1. Fm-3m Al(110) on P213 RhSi(110), fit 2: r2SCAN+rVV10 ideal work of separation 2.40 J/m^2, shortest distance across the interface 2.42 Å, work function of Al minus that of RhSi -0.827 eV
2. Cr(110) coating on YAlO3(001): r2SCAN+rVV10 (remark: this method failed a lab check: a work of adhesion's change between two substrates) ideal work of separation 2.15 J/m^2, work of adhesion (lesser of the work of separation and twice the metal surface energy) 2.15 J/m^2, contact angle θ 108 °
3. Pm-3m ZrRu(110) on Fd-3m Ag2MoO4(110): r2SCAN+rVV10 (remark: this method failed a lab check: work of separation) ideal work of separation 3.25 J/m^2
4. Pm-3m CoAl(100) on C2/m Gd3BiO3(100): r2SCAN+rVV10 (remark: this method failed a lab check: work of separation) ideal work of separation 2.80 J/m^2